Computed values

cubic Ac$_{3}$CsF$_{10}$ [Fm$\bar{3}$m, cubic] was studied in r²SCAN, where its molar heat capacity at constant volume at 50 K equals 106 J/(mol K), its molar heat capacity at constant volume at 100 K equals 206 J/(mol K), its molar heat capacity at constant volume at 200 K equals 293 J/(mol K), its molar heat capacity at constant volume at 298 K equals 321 J/(mol K), its molar heat capacity at constant volume at 600 K equals 342 J/(mol K) and its molar heat capacity at constant volume at 1000 K equals 346 J/(mol K).
Within r²SCAN, Pd3In7 [Im-3m] is found to have a molar heat capacity at constant volume at 50 K of 125 J/(mol K), a molar heat capacity at constant volume at 100 K of 202 J/(mol K), a molar heat capacity at constant volume at 200 K of 236 J/(mol K), a molar heat capacity at constant volume at 298 K of 243 J/(mol K), a molar heat capacity at constant volume at 600 K of 248 J/(mol K) and a molar heat capacity at constant volume at 1000 K of 249 J/(mol K).
tetragonal CoCu$_{2}$SiS$_{4}$ [I$\bar{4}$2m, tetragonal] was studied in r²SCAN, where its molar heat capacity at constant volume at 50 K equals 42.4 J/(mol K), its molar heat capacity at constant volume at 100 K equals 92.8 J/(mol K), its molar heat capacity at constant volume at 200 K equals 152.0 J/(mol K), its molar heat capacity at constant volume at 298 K equals 174.4 J/(mol K), its molar heat capacity at constant volume at 600 K equals 192.8 J/(mol K) and its molar heat capacity at constant volume at 1000 K equals 196.8 J/(mol K).
Within r²SCAN, rhombohedral LaAlB$_{2}$O$_{6}$ [R$\bar{3}$, rhombohedral] is found to have a molar heat capacity at constant volume at 50 K of 23 J/(mol K), a molar heat capacity at constant volume at 100 K of 58 J/(mol K), a molar heat capacity at constant volume at 200 K of 116 J/(mol K), a molar heat capacity at constant volume at 298 K of 154 J/(mol K), a molar heat capacity at constant volume at 600 K of 210 J/(mol K) and a molar heat capacity at constant volume at 1000 K of 232 J/(mol K).
orthorhombic CaSiN$_{2}$ (calcium silicon nitride) [Pbca, orthorhombic] was studied in r²SCAN, where its molar heat capacity at constant volume at 50 K equals 7.6 J/(mol K), its molar heat capacity at constant volume at 100 K equals 23.2 J/(mol K), its molar heat capacity at constant volume at 200 K equals 49.2 J/(mol K), its molar heat capacity at constant volume at 298 K equals 66.0 J/(mol K), its molar heat capacity at constant volume at 600 K equals 87.6 J/(mol K) and its molar heat capacity at constant volume at 1000 K equals 94.8 J/(mol K).
Within r²SCAN, Na2ZrSe3 [C2/m] is found to have a molar heat capacity at constant volume at 50 K of 52.8 J/(mol K), a molar heat capacity at constant volume at 100 K of 106.8 J/(mol K), a molar heat capacity at constant volume at 200 K of 136.2 J/(mol K), a molar heat capacity at constant volume at 298 K of 143.4 J/(mol K), a molar heat capacity at constant volume at 600 K of 148.2 J/(mol K) and a molar heat capacity at constant volume at 1000 K of 148.8 J/(mol K).
SrNi2O4 [P21/m] was studied in r²SCAN+U, where its molar heat capacity at constant volume at 50 K equals 16.1 J/(mol K), its molar heat capacity at constant volume at 100 K equals 49.0 J/(mol K), its molar heat capacity at constant volume at 200 K equals 104.3 J/(mol K), its molar heat capacity at constant volume at 298 K equals 133.7 J/(mol K), its molar heat capacity at constant volume at 600 K equals 162.4 J/(mol K) and its molar heat capacity at constant volume at 1000 K equals 170.1 J/(mol K).
orthorhombic VBaCsS$_{4}$ [Pnma, orthorhombic] was studied in r²SCAN+rVV10, where its molar heat capacity at constant volume at 50 K equals 67.2 J/(mol K), its molar heat capacity at constant volume at 100 K equals 109.9 J/(mol K), its molar heat capacity at constant volume at 200 K equals 144.2 J/(mol K), its molar heat capacity at constant volume at 298 K equals 158.2 J/(mol K), its molar heat capacity at constant volume at 600 K equals 170.1 J/(mol K) and its molar heat capacity at constant volume at 1000 K equals 172.9 J/(mol K).
tetragonal ordered Ba$_{0.8}$Sr$_{0.2}$F$_{2}$ [I4/m, tetragonal] was studied in r²SCAN, where its molar heat capacity at constant volume at 50 K equals 17.1 J/(mol K), its molar heat capacity at constant volume at 100 K equals 42.9 J/(mol K), its molar heat capacity at constant volume at 200 K equals 63.6 J/(mol K), its molar heat capacity at constant volume at 298 K equals 69.3 J/(mol K), its molar heat capacity at constant volume at 600 K equals 73.5 J/(mol K) and its molar heat capacity at constant volume at 1000 K equals 74.4 J/(mol K).
cubic GeAs$_{4}$Se$_{8}$ [F$\bar{4}$3m, cubic] was studied in r²SCAN+rVV10, where its molar heat capacity at constant volume at 50 K equals 134 J/(mol K), its molar heat capacity at constant volume at 100 K equals 237 J/(mol K), its molar heat capacity at constant volume at 200 K equals 296 J/(mol K), its molar heat capacity at constant volume at 298 K equals 311 J/(mol K), its molar heat capacity at constant volume at 600 K equals 321 J/(mol K) and its molar heat capacity at constant volume at 1000 K equals 322 J/(mol K).
monoclinic VF$_{4}$ (vanadium tetrafluoride) [P2$_{1}$/c, monoclinic] was studied in r²SCAN+U+rVV10, where its molar heat capacity at constant volume at 50 K equals 19.5 J/(mol K), its molar heat capacity at constant volume at 100 K equals 48.0 J/(mol K), its molar heat capacity at constant volume at 200 K equals 81.5 J/(mol K), its molar heat capacity at constant volume at 298 K equals 98.5 J/(mol K), its molar heat capacity at constant volume at 600 K equals 116.5 J/(mol K) and its molar heat capacity at constant volume at 1000 K equals 121.5 J/(mol K). In the lab, VF4 (P21/c) shows a heat capacity of 107 J/(mol K) (298.15 K).
orthorhombic GaMgF$_{5}$ [C222$_{1}$, orthorhombic] was studied in r²SCAN, where its molar heat capacity at constant volume at 50 K equals 16.8 J/(mol K), its molar heat capacity at constant volume at 100 K equals 56.0 J/(mol K), its molar heat capacity at constant volume at 200 K equals 114.1 J/(mol K), its molar heat capacity at constant volume at 298 K equals 140.7 J/(mol K), its molar heat capacity at constant volume at 600 K equals 164.5 J/(mol K) and its molar heat capacity at constant volume at 1000 K equals 170.8 J/(mol K).
orthorhombic AuSrBaN [Cmcm, orthorhombic] was studied in r²SCAN+rVV10, where its molar heat capacity at constant volume at 50 K equals 46.4 J/(mol K), its molar heat capacity at constant volume at 100 K equals 71.2 J/(mol K), its molar heat capacity at constant volume at 200 K equals 88.8 J/(mol K), its molar heat capacity at constant volume at 298 K equals 94.4 J/(mol K), its molar heat capacity at constant volume at 600 K equals 98.4 J/(mol K) and its molar heat capacity at constant volume at 1000 K equals 99.2 J/(mol K).
Within r²SCAN+rVV10, monoclinic C$_{8}$H$_{10}$K$_{2}$N$_{2}$Zn [C2/c, monoclinic] is found to have a molar heat capacity at constant volume at 50 K of 92 J/(mol K), a molar heat capacity at constant volume at 100 K of 186 J/(mol K), a molar heat capacity at constant volume at 200 K of 288 J/(mol K), a molar heat capacity at constant volume at 298 K of 338 J/(mol K), a molar heat capacity at constant volume at 600 K of 412 J/(mol K) and a molar heat capacity at constant volume at 1000 K of 465 J/(mol K).
Within r²SCAN+U, monoclinic Ga$_{4}$MnO$_{8}$ [C2/m, monoclinic] is found to have a molar heat capacity at constant volume at 50 K of 23 J/(mol K), a molar heat capacity at constant volume at 100 K of 82 J/(mol K), a molar heat capacity at constant volume at 200 K of 178 J/(mol K), a molar heat capacity at constant volume at 298 K of 234 J/(mol K), a molar heat capacity at constant volume at 600 K of 295 J/(mol K) and a molar heat capacity at constant volume at 1000 K of 313 J/(mol K).
rhombohedral GaInAsP [R3m, rhombohedral] was studied in r²SCAN+rVV10, where its molar heat capacity at constant volume at 50 K equals 28.4 J/(mol K), its molar heat capacity at constant volume at 100 K equals 56.4 J/(mol K), its molar heat capacity at constant volume at 200 K equals 83.2 J/(mol K), its molar heat capacity at constant volume at 298 K equals 91.6 J/(mol K), its molar heat capacity at constant volume at 600 K equals 97.6 J/(mol K) and its molar heat capacity at constant volume at 1000 K equals 98.8 J/(mol K).
Within r²SCAN+rVV10, monoclinic Hg$_{3}$Tl$_{2}$S$_{4}$ [C2/c, monoclinic] is found to have a molar heat capacity at constant volume at 50 K of 118.8 J/(mol K), a molar heat capacity at constant volume at 100 K of 165.6 J/(mol K), a molar heat capacity at constant volume at 200 K of 202.5 J/(mol K), a molar heat capacity at constant volume at 298 K of 213.3 J/(mol K), a molar heat capacity at constant volume at 600 K of 221.4 J/(mol K) and a molar heat capacity at constant volume at 1000 K of 223.2 J/(mol K).
Within r²SCAN+rVV10, Ag4TiTe4 [I-42m] is found to have a molar heat capacity at constant volume at 50 K of 112.5 J/(mol K), a molar heat capacity at constant volume at 100 K of 175.5 J/(mol K), a molar heat capacity at constant volume at 200 K of 208.8 J/(mol K), a molar heat capacity at constant volume at 298 K of 216.9 J/(mol K), a molar heat capacity at constant volume at 600 K of 222.3 J/(mol K) and a molar heat capacity at constant volume at 1000 K of 224.1 J/(mol K).
Within r²SCAN, LaC6N9 [Cmcm] is found to have a molar heat capacity at constant volume at 50 K of 64 J/(mol K), a molar heat capacity at constant volume at 100 K of 136 J/(mol K), a molar heat capacity at constant volume at 200 K of 210 J/(mol K), a molar heat capacity at constant volume at 298 K of 251 J/(mol K), a molar heat capacity at constant volume at 600 K of 315 J/(mol K) and a molar heat capacity at constant volume at 1000 K of 354 J/(mol K).
Within r²SCAN, orthorhombic Zn$_{2}$AsO$_{5}$H [Pnnm, orthorhombic] is found to have a molar heat capacity at constant volume at 50 K of 28.8 J/(mol K), a molar heat capacity at constant volume at 100 K of 71.1 J/(mol K), a molar heat capacity at constant volume at 200 K of 126.0 J/(mol K), a molar heat capacity at constant volume at 298 K of 157.5 J/(mol K), a molar heat capacity at constant volume at 600 K of 196.2 J/(mol K) and a molar heat capacity at constant volume at 1000 K of 209.7 J/(mol K).
hexagonal Ca$_{3}$Ba$_{3}$As$_{4}$P$_{2}$ [P$\bar{6}$2m, hexagonal] was studied in r²SCAN+rVV10, where its molar heat capacity at constant volume at 50 K equals 114 J/(mol K), its molar heat capacity at constant volume at 100 K equals 212 J/(mol K), its molar heat capacity at constant volume at 200 K equals 271 J/(mol K), its molar heat capacity at constant volume at 298 K equals 286 J/(mol K), its molar heat capacity at constant volume at 600 K equals 296 J/(mol K) and its molar heat capacity at constant volume at 1000 K equals 298 J/(mol K).
monoclinic FeSb$_{2}$Se$_{4}$ [C2/m, monoclinic] was studied in r²SCAN+rVV10, where its molar heat capacity at constant volume at 50 K equals 77.0 J/(mol K), its molar heat capacity at constant volume at 100 K equals 133.7 J/(mol K), its molar heat capacity at constant volume at 200 K equals 162.4 J/(mol K), its molar heat capacity at constant volume at 298 K equals 168.7 J/(mol K), its molar heat capacity at constant volume at 600 K equals 172.9 J/(mol K) and its molar heat capacity at constant volume at 1000 K equals 174.3 J/(mol K).
Within r²SCAN, tetragonal BaY₂MnS₅ [I4/mcm, #140] is found to have a molar heat capacity at constant volume at 50 K of 69.3 J/(mol K), a molar heat capacity at constant volume at 100 K of 140.4 J/(mol K), a molar heat capacity at constant volume at 200 K of 192.6 J/(mol K), a molar heat capacity at constant volume at 298 K of 208.8 J/(mol K), a molar heat capacity at constant volume at 600 K of 220.5 J/(mol K) and a molar heat capacity at constant volume at 1000 K of 223.2 J/(mol K).
Within r²SCAN+U, K2FeF5 [C2/m] is found to have a molar heat capacity at constant volume at 50 K of 46.4 J/(mol K), a molar heat capacity at constant volume at 100 K of 103.2 J/(mol K), a molar heat capacity at constant volume at 200 K of 155.2 J/(mol K), a molar heat capacity at constant volume at 298 K of 175.2 J/(mol K), a molar heat capacity at constant volume at 600 K of 192.8 J/(mol K) and a molar heat capacity at constant volume at 1000 K of 196.8 J/(mol K).